When LiUO<sub>2</sub>(PO<sub>4</sub>) in P-1 is calculated with r2SCAN shifted to the HSE06 gap, the refractive index n (λ → ∞) is 1.71, the clamped-ion dielectric permittivity ε(∞) is 2.92, the 589 nm refractive index is 1.74, the birefringence in the long-wavelength limit is 0.064, the birefringence (λ = 589 nm) is 0.063 and the Abbe's number is 34.
We ran DFT-r2SCAN on Y<sub>3</sub>CrS<sub>6</sub> in Pnnm (at 300 K) and found that its upper cut-off frequency enclosing 50% of the integrated spectral thermal conductivity κ(ω) is 63 cm^-1 and its upper cut-off frequency enclosing 90% of the integrated spectral thermal conductivity κ(ω) is 166 cm^-1.
We ran DFT-r2SCAN on Eu<sub>2</sub>GeMoO<sub>8</sub> in I-4 and found that its energy above the hull (EAH) is 0.0 meV atom⁻¹, its E<sub>coh</sub> per atom is 5.65 eV atom⁻¹ and its D<sub>calc</sub> is 6.66 g/cm3.
We ran r2SCAN+rVV10 on TlBiO<sub>2</sub> in C2/c and found that its Pugh's ratio B/G is 1.83, its longitudinal sound velocity v<sub>L</sub> is 2.26 km s⁻¹, its shear-wave speed c<sub>s</sub> is 1.27 km s⁻¹, its mean sound velocity v<sub>m</sub> is 1.42 km s⁻¹, its Debye characteristic temperature is 154 K and its minimum lattice thermal conductivity κ<sub>min</sub> is 0.36 W/(m·K).
We ran DFT-r2SCAN on SrPt<sub>4</sub>ZnSb in R-3 and found that its G is 45.7 GPa, its elastic modulus is 124 GPa, its transverse contraction ratio is 0.36, its D<sub>calc</sub> is 13.5 g/cm3, its inverse volume compressibility is 147 GPa and its universal anisotropy index A^U is 1.1.
When Bi<sub>3</sub>Mg<sub>2</sub>Sb<sub>3</sub>O<sub>14</sub> in R-3m is calculated with DFT-r2SCAN, the closest Sb–O contact distance is 1.95 angstrom, the closest Mg–O contact distance is 1.97 angstrom and the closest Bi–O contact distance is 2.35 angstrom.
We ran r2SCAN+rVV10 on Ba<sub>6</sub>AgSe<sub>2</sub>I<sub>3</sub> in C2/m and found that its silver 4d occupation number per atom is 9.9, its occupied Ag 4d band center relative to the Fermi level is -4.96 eV, its barium 5p occupation number per atom is 6.0, its occupied Ba 5p band center relative to the Fermi level is -14.81 eV, its selenium 4p occupation number per atom is 5.4 and its occupied Se 4p band center relative to the Fermi level is -3.73 eV.
When MnZrSe<sub>4</sub> in C2/m is calculated with r2SCAN+rVV10, the mean Mn on-site force constant is 133 N/m, the mean Zr on-site force constant is 128 N/m and the mean Se on-site force constant is 105 N/m.
When Rb<sub>4</sub>Ta<sub>5</sub>W<sub>10</sub>N<sub>20</sub> in Pmm2 is calculated with r2SCAN+rVV10, the E<sub>f</sub> is -0.81 eV atom⁻¹.
We ran r2SCAN with spin–orbit coupling on LaCuSe<sub>2</sub> in P2<sub>1</sub>/c and found that its intrinsic electron or hole concentration at 600 K is 4.7e+14 cm^-3 and its intrinsic electron or hole concentration at 900 K is 5.3e+16 cm^-3.
We ran DFT-HSE06 on AlPO<sub>4</sub> in Pna2<sub>1</sub> and found that its theoretical minimum direct energy gap is 7.53 eV.
We ran DFT-PBEsol on the (11-20) surface plane of Sr<sub>2</sub>IrZn in R3m (6.5 Å film) and found that its specific surface energy is 0.80 J/m2.